Calculated properties

Within DFT (r2SCAN), tetragonal manganese iron zinc carbide MnFe6ZnC (I-4m2, no. 119) is found to have a volume of the conventional unit cell of 207.4 Å³ and a number of formula units Z of 2.

Within r2SCAN+rVV10, orthorhombic barium aluminum phosphide Ba3Al2P4 (Pnma, no. 62) is found to have a volume of the conventional unit cell of 972.0 Å³ and a number of atoms in the cell of 36.